{"compound": "Hf3 Nb1 Zn4", "space_group": "P4/mmm", "method": "r2SCAN meta-GGA", "absolute value of the spin moment μS at the Nb site (SOC included) [μB]": 0.33}
{"compound": "Li2 O4 Pb1 Zn1", "space_group": "P2/m", "method": "r2SCAN shifted to the HSE06 gap", "zero-frequency electronic refractive index": 2.03, "ε_inf": 4.14, "index of refraction at 589 nm": 2.10, "long-wavelength birefringence": 0.108, "birefringence Δn at 589 nm": 0.115, "energy at which direct absorption first reaches 1 per micrometre [eV]": 3.39}
{"compound": "TeSe", "space_group": "Pmmn", "method": "r2SCAN+rVV10", "average Te Bader charge [e]": 0.34, "average Se Bader charge [e]": -0.34}
{"compound": "Al1 Nb1 Ti1", "space_group": "P6_3/mmc", "method": "HSE06 hybrid DFT", "remark": "without LO-TO splitting", "maximum zone-center phonon frequency (no LO-TO splitting) [cm-1]": 367}
{"compound": "CaScH5", "space_group": "C2/c", "method": "r2SCAN meta-GGA", "Vzz(Ca) [×10²¹ V/m²]": -1.47, "asymmetry parameter η of the Ca EFG tensor": 1, "magnitude of CQ(Ca) [MHz]": 1.45, "frequency of the uppermost Ca NQR line [MHz]": 0.278, "Vzz(Sc) [×10²¹ V/m²]": 3.22, "asymmetry parameter η of the Sc EFG tensor": 0.21}
{"compound": "K2NiF4-type Ca2SiO4", "system": "-1% biaxial strain in the (100) plane", "method": "BEEF-vdW", "min. optical phonon freq. at Γ (imag. as negative) [cm-1]": 189.9}
{"compound": "Ag2 Al7 Ca3", "space_group": "R-3m", "method": "r2SCAN meta-GGA", "a-axis plasma energy [eV]": 5.2, "ħω_p,c [eV]": 3.6}
{"compound": "Al4 Ca2 Cu1 Pt1", "space_group": "Amm2", "method": "r2SCAN meta-GGA", "Fermi-level DOS including spin-orbit effects [per eV per atom]": 0.39, "atomization energy per atom with SOC [eV atom⁻¹]": 4.09}
{"compound": "Ag1 Au4 Zr1", "space_group": "F-43m", "system": "on the lattice of ZrAgCu4", "method": "r2SCAN meta-GGA", "min. optical phonon freq. at Γ (imag. as negative) [cm-1]": -78.33}
{"compound": "Ti4 Zr3", "space_group": "P6_3/m", "method": "r2SCAN meta-GGA", "net magnetic moment μ [μ_B/atom]": 0.00}
{"compound": "amorphous P2Ti2O9 on GaN", "method": "dielectric-dependent PBE0", "remark": "a learned potential made the glass", "computed band gap of the dielectric [eV]": 6.036}
{"compound": "Bi1 Ga1 O2 S1", "space_group": "P4mm", "method": "r2SCAN + spin-orbit coupling", "intrinsic conductivity per unit relaxation time (σ/τ) at T = 900 K [×10¹⁸ per Ω m s]": 0.00019}
{"compound": "monoclinic VO2", "space_group": "P2_1/c", "method": "r2SCAN+U", "effective valence band density of states (300 K) [cm⁻³]": 1.1e+20, "E(VB) − E(VB−1) in the spin channel of the valence-band maximum [eV]": 0.00, "E_VBM − E_VBM(opposite spin) [eV]": 0.85}
{"compound": "gallium arsenide (110) [F-43m]/indium oxyfluoride (100) [Fddd] interface", "method": "r2SCAN+rVV10 with HSE06 band edges", "valence-band offset (GaAs minus InOF) [eV]": 3.14, "conduction-band offset (GaAs minus InOF) [eV]": 1.30}
{"compound": "Ru6AlSi", "space_group": "P4/mmm", "method": "optB88-vdW", "atomic volume [Å³ per atom]": 13.8}
{"compound": "TbPO4", "space_group": "P21/c", "method": "r2SCAN meta-GGA", "conduction-band effective mass [m_e]": 1.40}